| formula | space group | case | functional | remark | result |
|---|---|---|---|---|---|
| Li₄Ca(BO₃)₂ | Pnnm, #58 | Li-site Mg (MgLi), 4g position, fractional coordinates 0.17, 0.45, 0, growth environment where the defect forms most readily | r2SCAN with HSE06 band edges | further charges may be stable | defect formation energy E^f for a mid-gap Fermi level -0.31 eV |
| amorphous Ge₂₀Si₁₄Sb₂₀Te₄₆ | - | - | r2SCAN+rVV10 | a learned potential made the glass | phonon heat capacity Cv(500 K) in the harmonic approximation 0.241 kJ/(kg K); phonon heat capacity Cv(600 K) in the harmonic approximation 0.242 kJ/(kg K) |
| Na3Bi2SbTe6 | C2/m | - | r2SCAN+rVV10 | - | E_hull 1 meV per atom; E_coh per atom 2.80 eV/atom; mass per unit volume 5.96 g/cm3; formation energy with SOC -0.560 eV/atom |
| Sr(NO3)2 | Pa-3 | - | r2SCAN+D4 | - | calculated band-gap energy 4.4 eV |